crystal, space group, theory, ab-plane hole mass [m_0], hole effective mass along [001] [m_0]
CeThS4, P4/mmm, r²SCAN, 0.78, 0.56